Calculated properties

We ran HSE06 hybrid DFT on Ba5Y8Ni4O21 (I4/m, no. 87) and found that its max. abs. magnetic moment per Ni atom (within atomic spheres) is 1.63 μ_B.
We ran HSE06 hybrid DFT on Ba2YCu2InO7 (P4/mmm) and found that its max. abs. magnetic moment per Cu atom (within atomic spheres) is 0.66 μ_B.